First-principles data

chalcopyrite copper indium disulfide by r2SCAN+rVV10 → volume of the conventional unit cell (Z = 4) 335.0 Å³